DFT (r2SCAN) predicts that BaSi2 (P6/mmm, #191) has an intermediate-to-maximum principal plasma frequency ratio of 1.